Calculated properties

| crystal | space group | functional | remark | result |
|---|---|---|---|---|
| Bi24OsAs7S48 | P1 | r2SCAN+rVV10 | - | net magnetic moment 3.00 μB/formula unit |
| MAX-phase Cr2AlC | - | DFT (r2SCAN) | - | net moment 0.00 μB/formula unit |
| K3USb2Se6 | C2/m | r2SCAN+rVV10 | - | magnetic moment 0.00 μB per formula unit |
| NaFeAlH6 | No. 216 | DFT (r2SCAN) | - | total spin moment 0.00 μB per formula unit |
| Li3CuO2 | No. 122 | DFT (r2SCAN) | - | total magnetic moment per formula unit 0.00 Bohr magnetons |
| NbReSSe3 | No. 156 | r2SCAN+D3(BJ)+SOC | another spin order may be lower | magnetic moment 0.56 μB per formula unit |
| BaSbTe3 | P21/c | DFT (r2SCAN) | - | total magnetic moment per formula unit 0.00 Bohr magnetons |
| Rb2VO(P2O7) | No. 19 | r2SCAN+U | - | total magnetic moment 1.00 μB/formula unit |